First-principles data

PET-OMat-S (machine-learned potential) predicts that fcc lead has a cell volume V (4 atoms) of 130.0 Å³ and a volume per atom of 32.50 Å³.

LDA gives ZrTaNb2 in Fm-3m a cell volume V (16 atoms) of 287.8 Å³.

r²SCAN gives B2 PdCu a cell volume V of 26.57 Å³ and a number of formula units Z of 1.

LDA predicts that rock-salt germanium selenide in Fm-3m, No. 225 has a cell volume V of 168.2 Å³ and a number of atoms in the cell of 8.

CAM-B3LYP predicts that B4P2AsSb in P3m1 has a cell volume V of 109.2 Å³, a number of formula units Z of 1 and a volume per atom of 13.65 Å³.

r²SCAN predicts that TaW<sub>4</sub>Mo in Pm, No. 6 has a cell volume V of 96.80 Å³, a number of atoms in the cell of 6 and a volume per atom of 16.13 Å³.

r2SCAN+rVV10 predicts that PbCl2 in P3 has a cell volume V of 573.3 Å³ and a number of atoms in the cell of 21.

r²SCAN gives Li2Sr in Fd-3m a cell volume V (24 atoms) of 795.6 Å³.

SCAN gives cubic cesium lead chloride a cell volume V (5 atoms) of 180.2 Å³.

r²SCAN predicts that Hf<sub>2</sub>NiGa<sub>3</sub> in Cm, No. 8 has a cell volume V (12 atoms) of 193.4 Å³.

r2SCAN+rVV10 gives Ra<sub>3</sub>PbS<sub>4</sub> in Pmmm, No. 47 a cell volume V of 266.6 Å³, a number of formula units Z of 1 and a volume per atom of 33.33 Å³.

HSE predicts that ScCoAlGa in Cmc2<sub>1</sub>, No. 36 has a cell volume V (16 atoms) of 247.0 Å³.

r²SCAN gives sulfur in Pm-3m, No. 221 a cell volume V (1 atom) of 16.97 Å³.

r²SCAN predicts that chalcopyrite ZnSiSb<sub>2</sub> has a cell volume V (Z = 4) of 439.4 Å³.

r2SCAN+rVV10 predicts that Cu2Ru3O8 in C2/m has a cell volume V (Z = 2) of 276.7 Å³ and a volume per atom of 10.64 Å³.

r2SCAN+U gives Ca<sub>7</sub>Ni<sub>12</sub>TiO<sub>32</sub> in Cm, No. 8 a cell volume V of 1138 Å³ and a number of atoms in the cell of 104.

SevenNet-l3i5 (machine-learned potential) predicts that BaTaO<sub>3</sub> in Pm-3m, No. 221 has a cell volume V of 70.47 Å³, a number of atoms in the cell of 5 and a volume per atom of 14.09 Å³.

r²SCAN gives Y<sub>2</sub>CuScO<sub>6</sub> in P-1, No. 2 a cell volume V (Z = 1) of 122.1 Å³ and a volume per atom of 12.21 Å³.

GGA-PBEsol predicts that CrMnCo4Al2 in P4/mmm has a cell volume V (Z = 1) of 89.31 Å³ and a volume per atom of 11.16 Å³.

LDA gives MgSnO<sub>2</sub> in P4mm, No. 99 a cell volume V (4 atoms) of 66.91 Å³.

r²SCAN gives InTlS<sub>2</sub>-III in P6<sub>3</sub>/mmc, No. 194 a cell volume V of 193.4 Å³ and a number of atoms in the cell of 8.

vdW-DF2 gives boron carbide in Cm, No. 8 a cell volume V (30 atoms) of 222.0 Å³.

PET-OMat-S (machine-learned potential) predicts that Li<sub>2</sub>MgMnPd<sub>4</sub> in R-3m, No. 166 has a cell volume V (hexagonal axes) of 349.5 Å³ and a number of atoms in the cell of 24.

MACE-MPA-0 (machine-learned potential) predicts that AgAuBi<sub>8</sub> in C222, No. 21 has a cell volume V (Z = 2) of 609.3 Å³.